Within r2SCAN with HSE06 band edges, a Bi<sub>3</sub>In/amorphous hafnium oxide gate stack (remark: a learned potential made the glass; doubtful) is found to have a p-type Schottky barrier height of 3.771 eV.

Within r2SCAN with HSE06 band edges, a Hf<sub>3</sub>Ag/amorphous zirconia gate stack (remark: a learned potential made the glass; doubtful) is found to have a p-type Schottky barrier height of 4.187 eV.

Within r2SCAN with HSE06 band edges, a largely disordered Al<sub>3</sub>Os/amorphous hafnium oxide gate stack, with 2 O/nm² at the interface (remark: a learned potential made the glass; doubtful) is found to have a p-type Schottky barrier height of 4.223 eV.

a Pd<sub>3</sub>Hf/amorphous silica gate stack was studied in r2SCAN with HSE06 band edges (remark: a learned potential made the glass; doubtful), where its p-type Schottky barrier height equals 5.091 eV.

Within r2SCAN+rVV10 with HSE06 band edges, single-layer lead iodide supported on platinum(100) (remark: the sheet didn't stay whole; this method failed a lab check: a barrier's change between two contacts, against spectra) is found to have a p-type Schottky barrier height of 1.418 eV.

a crystalline Nb<sub>3</sub>TiN<sub>4</sub>/amorphous alumina gate stack was studied in r2SCAN with HSE06 band edges (remark: a learned potential made the glass; doubtful), where its p-type Schottky barrier height equals 4.979 eV.

amorphous Ti0.6Ca0.4O1.6 on 4H-SiC was studied in r2SCAN with hybrid band edges (remark: a learned potential made the glass), where its valence-band offset ΔE<sub>v</sub> (barrier for holes) equals 2.42 eV.

crystalline Ti on amorphous HfO2 with 7 O/nm² between them was studied in r2SCAN with HSE06 band edges (remark: a learned potential made the glass; doubtful), where its p-type Schottky barrier height equals 4.232 eV.

monolayer BiOI on 1T-TaS2 was studied in r2SCAN+rVV10 with HSE06 band edges (remark: this method failed a lab check: a barrier's change between two contacts, against spectra), where its p-type Schottky barrier height equals 1.592 eV.

Within r2SCAN with hybrid band edges, amorphous Si<sub>0.9</sub>Er<sub>0.1</sub>O<sub>1.67</sub>N<sub>0.19</sub>/gallium nitride (remark: a learned potential made the glass; 4f levels left out) is found to have a valence-band offset ΔE<sub>v</sub> (barrier for holes) of 0.939 eV.

amorphous Ta0.7Ga0.3O2.2 on GaN was studied in r2SCAN with hybrid band edges (remark: a learned potential made the glass), where its valence-band offset ΔE<sub>v</sub> (barrier for holes) equals 1.371 eV.

crystalline TaC on amorphous ZrO2 with 7 O/nm² between them was studied in r2SCAN with HSE06 band edges (remark: a learned potential made the glass; doubtful), where its p-type Schottky barrier height equals 4.127 eV.

Within r2SCAN with HSE06 band edges, F-terminated diamond(001) covered by ScAg<sub>4</sub> (remark: this method failed its lab check) is found to have a p-type Schottky barrier height of 4.81 eV.

Within r2SCAN with HSE06 band edges, a crystalline MgZr/amorphous hafnium oxide gate stack, with 2 O/nm² at the interface (remark: a learned potential made the glass; doubtful) is found to have a p-type Schottky barrier height of 4.454 eV.